Calculated properties

tetradymite (Bi2Te2S) [R-3m, #166]; r²SCAN + SOC (remark: The undoped crystal's own electrons and holes change the coefficient by 10 μV/K or more up to 10¹⁸ per cm³ at 300 K, up to 10¹⁹ at 600 K and up to 10²⁰ at 900 K, and the second set's often at heavier doping and lower temperature too. Those values, of which some even have their sign reversed, hang on the gap, and on giving electrons and holes the same relaxation time. r2SCAN usually makes a gap too narrow. HSE06 gives these bands a gap of 0.18 eV); undoped conductivity over relaxation time (300 K): 0.049 ×10¹⁸ per Ω m s; undoped conductivity over relaxation time (600 K): 0.77 ×10¹⁸ per Ω m s; undoped conductivity over relaxation time (900 K): 2.5 ×10¹⁸ per Ω m s
Bi2O2S [P-3m1, #164]; r²SCAN + SOC; undoped conductivity over relaxation time (a, 900 K): 0.0017 ×10¹⁸ per Ω m s; undoped conductivity over relaxation time (c, 900 K): 0.0018 ×10¹⁸ per Ω m s
ordered GeTe0.8Se0.2 [C2/m, #12]; HSE06 + SOC; undoped conductivity over relaxation time (900 K): 2.8 ×10¹⁸ per Ω m s
Ba3Bi2O6 [I4/mmm, #139]; r²SCAN + SOC (remark: The undoped crystal's own electrons and holes change the coefficient by 10 μV/K or more up to 10¹⁸ per cm³ at 600 K and up to 10¹⁹ at 900 K, and the second set's often at heavier doping and lower temperature too. Those values hang on the gap, and on giving electrons and holes the same relaxation time. r2SCAN usually makes a gap too narrow. HSE06 gives these bands a gap of 1.00 eV); undoped conductivity over relaxation time (a, 600 K): 0.033 ×10¹⁸ per Ω m s; undoped conductivity over relaxation time (a, 900 K): 0.41 ×10¹⁸ per Ω m s; undoped conductivity over relaxation time (c, 600 K): 0.00017 ×10¹⁸ per Ω m s; undoped conductivity over relaxation time (c, 900 K): 0.0017 ×10¹⁸ per Ω m s
ZrSe5 [Cmcm, #63]; r²SCAN + SOC (remark: The undoped crystal's own electrons and holes change the coefficient by 10 μV/K or more up to 10¹⁸ per cm³ at 300 K, up to 10¹⁹ at 600 K and up to 10²⁰ at 900 K, and the second set's often at heavier doping and lower temperature too. Those values, of which some even have their sign reversed, hang on the gap, and on giving electrons and holes the same relaxation time. r2SCAN usually makes a gap too narrow. HSE06 gives these bands a gap of 0.19 eV); undoped conductivity over relaxation time (c, 300 K): 0.44 ×10¹⁸ per Ω m s; undoped conductivity over relaxation time (c, 600 K): 3.7 ×10¹⁸ per Ω m s; undoped conductivity over relaxation time (c, 900 K): 8.9 ×10¹⁸ per Ω m s
ordered Hg0.2Cd0.8O [C2/m, #12]; r²SCAN + SOC (remark: The undoped crystal's own electrons and holes change the coefficient by 10 μV/K or more up to 10²¹ per cm³ at 300 K, up to 10²¹ at 600 K and up to 10²¹ at 900 K, and the second set's often at heavier doping and lower temperature too. Those values hang on the overlap, and on giving electrons and holes the same relaxation time. r2SCAN can close a real gap); undoped conductivity over relaxation time (300 K): 18 ×10¹⁸ per Ω m s; undoped conductivity over relaxation time (600 K): 22 ×10¹⁸ per Ω m s; undoped conductivity over relaxation time (900 K): 27 ×10¹⁸ per Ω m s
Sr2ZnZrS5 [Cmc21]; HSE06 + SOC; undoped conductivity over relaxation time (a, 900 K): 0.00032 ×10¹⁸ per Ω m s; undoped conductivity over relaxation time (b, 900 K): 2.9e-05 ×10¹⁸ per Ω m s; undoped conductivity over relaxation time (c, 900 K): 0.00011 ×10¹⁸ per Ω m s
wurtzite CdO [P63mc, #186]; HSE06 + SOC; undoped conductivity over relaxation time (600 K): 0.00014 ×10¹⁸ per Ω m s; undoped conductivity over relaxation time (900 K): 0.0092 ×10¹⁸ per Ω m s
CuInS2 [Pna21, #33]; r²SCAN + SOC (remark: The undoped crystal's own electrons and holes change the coefficient by 10 μV/K or more up to 10¹⁹ per cm³ at 600 K and up to 10²⁰ at 900 K, and the second set's often at heavier doping and lower temperature too. Those values, of which some even have their sign reversed, hang on the gap, and on giving electrons and holes the same relaxation time. r2SCAN usually makes a gap too narrow. HSE06 gives these bands a gap of 1.21 eV); undoped conductivity over relaxation time (c, 300 K): 0.0011 ×10¹⁸ per Ω m s; undoped conductivity over relaxation time (c, 600 K): 0.13 ×10¹⁸ per Ω m s; undoped conductivity over relaxation time (c, 900 K): 0.79 ×10¹⁸ per Ω m s
Hf2Pd2InBi [I-42d, #122]; HSE06 + SOC; undoped conductivity over relaxation time (a, 300 K): 0.00046 ×10¹⁸ per Ω m s; undoped conductivity over relaxation time (a, 600 K): 0.12 ×10¹⁸ per Ω m s; undoped conductivity over relaxation time (a, 900 K): 1.0 ×10¹⁸ per Ω m s; undoped conductivity over relaxation time (c, 300 K): 0.00035 ×10¹⁸ per Ω m s; undoped conductivity over relaxation time (c, 600 K): 0.11 ×10¹⁸ per Ω m s; undoped conductivity over relaxation time (c, 900 K): 0.93 ×10¹⁸ per Ω m s
LiSmGe [P-62m, #189]; r²SCAN + SOC (remark: The undoped crystal's own electrons and holes change the coefficient by 10 μV/K or more up to 10²⁰ per cm³ at 300 K, up to 10²⁰ at 600 K and up to 10²¹ at 900 K, and the second set's often at heavier doping and lower temperature too. Those values, of which some even have their sign reversed, hang on the overlap, and on giving electrons and holes the same relaxation time. r2SCAN can close a real gap. In the DFT code and without spin-orbit coupling, HSE06 gives these bands no gap); undoped conductivity over relaxation time (300 K): 6.4 ×10¹⁸ per Ω m s; undoped conductivity over relaxation time (600 K): 12 ×10¹⁸ per Ω m s; undoped conductivity over relaxation time (900 K): 18 ×10¹⁸ per Ω m s
ordered In0.125Ga0.875Sb [F-43m, #216]; HSE06 + SOC; undoped conductivity over relaxation time (300 K): 0.00024 ×10¹⁸ per Ω m s; undoped conductivity over relaxation time (600 K): 0.037 ×10¹⁸ per Ω m s; undoped conductivity over relaxation time (900 K): 0.24 ×10¹⁸ per Ω m s